DFT results

r2SCAN + SOC predicts that holes in BaMgSi [Pnma] (remark: The undoped crystal's own electrons and holes change the coefficient by 10 μV/K or more up to 10¹⁸ per cm³ at 300 K, up to 10¹⁹ at 600 K and up to 10²⁰ at 900 K, and the second set's often at heavier doping and lower temperature too. Those values hang on the gap, and on giving electrons and holes the same relaxation time. r2SCAN usually makes a gap too narrow. HSE06 gives these bands a gap of 0.37 eV) has a Seebeck coefficient at 600 K (doping 1e+18 per cm³) of 84 μV/K, a Seebeck coefficient at 600 K (doping 1e+19 per cm³) of 255 μV/K, a Seebeck coefficient at 600 K (doping 1e+20 per cm³) of 233 μV/K and a Seebeck coefficient at 600 K (doping 1e+21 per cm³) of 72 μV/K. HSE06 + SOC predicts that hole carriers in In$_3$HfF$_7$ [Cm, no. 8] has a Seebeck coefficient at 600 K (doping 1e+18 per cm³) of 707 μV/K, a Seebeck coefficient at 600 K (doping 1e+19 per cm³) of 509 μV/K, a Seebeck coefficient at 600 K (doping 1e+20 per cm³) of 311 μV/K and a Seebeck coefficient at 600 K (doping 1e+21 per cm³) of 115 μV/K. r2SCAN + SOC predicts that electrons in HgP2 [P63/mmc] (remark: The undoped crystal's own electrons and holes change the coefficient by 10 μV/K or more up to 10¹⁹ per cm³ at 600 K and up to 10¹⁹ at 900 K, and the second set's often at heavier doping and lower temperature too. Those values hang on the gap, and on giving electrons and holes the same relaxation time. r2SCAN usually makes a gap too narrow. HSE06 gives these bands a gap of 0.27 eV) has a Seebeck coefficient at 600 K (doping 1e+18 per cm³) of -268 μV/K, a Seebeck coefficient at 600 K (doping 1e+19 per cm³) of -401 μV/K, a Seebeck coefficient at 600 K (doping 1e+20 per cm³) of -226 μV/K and a Seebeck coefficient at 600 K (doping 1e+21 per cm³) of -79 μV/K. r2SCAN + SOC gives hole carriers in alpha-LiAlO$_2$ [R$\bar{3}$m, no. 166] a Seebeck coefficient at 600 K (doping 1e+18 per cm³) of 801 μV/K, a Seebeck coefficient at 600 K (doping 1e+19 per cm³) of 603 μV/K, a Seebeck coefficient at 600 K (doping 1e+20 per cm³) of 405 μV/K and a Seebeck coefficient at 600 K (doping 1e+21 per cm³) of 212 μV/K. r2SCAN + SOC gives mobile electrons in Ba$_3$Sc$_2$O$_5$F$_2$ [I4/mmm, no. 139] a Seebeck coefficient at 600 K (doping 1e+18 per cm³) of -659 μV/K, a Seebeck coefficient at 600 K (doping 1e+19 per cm³) of -463 μV/K, a Seebeck coefficient at 600 K (doping 1e+20 per cm³) of -281 μV/K and a Seebeck coefficient at 600 K (doping 1e+21 per cm³) of -135 μV/K. HSE06 + SOC predicts that mobile electrons in Rb$_6$AlSb$_3$ [P2$_1$/m, no. 11] has a Seebeck coefficient at 600 K (doping 1e+18 per cm³) of -402 μV/K, a Seebeck coefficient at 600 K (doping 1e+19 per cm³) of -214 μV/K and a Seebeck coefficient at 600 K (doping 1e+20 per cm³) of -91 μV/K. r2SCAN + SOC predicts that holes in BaZnAsF [P4/nmm] (remark: The undoped crystal's own electrons and holes change the coefficient by 10 μV/K or more up to 10¹⁸ per cm³ at 600 K and up to 10¹⁹ at 900 K, and the second set's often at heavier doping and lower temperature too. Those values, of which some even have their sign reversed, hang on the gap, and on giving electrons and holes the same relaxation time. r2SCAN usually makes a gap too narrow. HSE06 gives these bands a gap of 0.91 eV) has a Seebeck coefficient at 600 K (doping 1e+18 per cm³) of 323 μV/K, a Seebeck coefficient at 600 K (doping 1e+19 per cm³) of 403 μV/K, a Seebeck coefficient at 600 K (doping 1e+20 per cm³) of 222 μV/K and a Seebeck coefficient at 600 K (doping 1e+21 per cm³) of 80 μV/K. HSE06 + SOC gives hole carriers in Mg$_2$Ga$_2$Se$_2$S$_3$ [P$\bar{3}$m1, no. 164] a Seebeck coefficient at 600 K (doping 1e+18 per cm³) of 703 μV/K, a Seebeck coefficient at 600 K (doping 1e+19 per cm³) of 505 μV/K, a Seebeck coefficient at 600 K (doping 1e+20 per cm³) of 308 μV/K and a Seebeck coefficient at 600 K (doping 1e+21 per cm³) of 115 μV/K. HSE06 + SOC gives hole carriers in AgIn$_3$P$_2$Te$_2$ [P$\bar{4}$m2, no. 115] a Seebeck coefficient at 600 K (doping 1e+18 per cm³) of 591 μV/K, a Seebeck coefficient at 600 K (doping 1e+19 per cm³) of 406 μV/K, a Seebeck coefficient at 600 K (doping 1e+20 per cm³) of 252 μV/K and a Seebeck coefficient at 600 K (doping 1e+21 per cm³) of 111 μV/K. HSE06 + SOC gives electrons in CdGeAsP [Cc] a Seebeck coefficient at 600 K (doping 1e+18 per cm³) of -264 μV/K and a Seebeck coefficient at 600 K (doping 1e+19 per cm³) of -107 μV/K. r2SCAN + SOC gives holes in AlPS4 [I222] a Seebeck coefficient at 600 K (doping 1e+18 per cm³) of 728 μV/K, a Seebeck coefficient at 600 K (doping 1e+19 per cm³) of 529 μV/K, a Seebeck coefficient at 600 K (doping 1e+20 per cm³) of 332 μV/K and a Seebeck coefficient at 600 K (doping 1e+21 per cm³) of 146 μV/K. r2SCAN + SOC predicts that electrons in Rb4H4Te2O10·10H2O [P-1] has a Seebeck coefficient at 600 K (doping 1e+18 per cm³) of -562 μV/K, a Seebeck coefficient at 600 K (doping 1e+19 per cm³) of -365 μV/K, a Seebeck coefficient at 600 K (doping 1e+20 per cm³) of -180 μV/K and a Seebeck coefficient at 600 K (doping 1e+21 per cm³) of -44 μV/K. HSE06 + SOC predicts that mobile electrons in KBe$_2$(BO$_3$)F$_2$ [R32, no. 155] has a Seebeck coefficient at 600 K (doping 1e+18 per cm³) of -514 μV/K, a Seebeck coefficient at 600 K (doping 1e+19 per cm³) of -318 μV/K and a Seebeck coefficient at 600 K (doping 1e+20 per cm³) of -139 μV/K. HSE06 + SOC predicts that hole carriers in CaSn$_4$Se$_5$ [Immm, no. 71] has a Seebeck coefficient at 600 K (doping 1e+18 per cm³) of 158 μV/K, a Seebeck coefficient at 600 K (doping 1e+19 per cm³) of 206 μV/K and a Seebeck coefficient at 600 K (doping 1e+20 per cm³) of 109 μV/K. r2SCAN + SOC gives mobile electrons in rhombohedral AgTaO$_3$ [R3c, no. 161] a Seebeck coefficient at 600 K (doping 1e+18 per cm³) of -694 μV/K, a Seebeck coefficient at 600 K (doping 1e+19 per cm³) of -496 μV/K, a Seebeck coefficient at 600 K (doping 1e+20 per cm³) of -301 μV/K and a Seebeck coefficient at 600 K (doping 1e+21 per cm³) of -121 μV/K. r2SCAN + SOC predicts that hole carriers in InAsS [P2$_1$/m, no. 11] (remark: The undoped crystal's own electrons and holes change the coefficient by 10 μV/K or more up to 10²⁰ per cm³ at 300 K, up to 10²⁰ at 600 K and up to 10²⁰ at 900 K, and the second set's often at heavier doping and lower temperature too. Those values, of which some even have their sign reversed, hang on the overlap, and on giving electrons and holes the same relaxation time. r2SCAN can close a real gap. HSE06 gives these bands no gap) has a Seebeck coefficient at 600 K (doping 1e+21 per cm³) of 35 μV/K.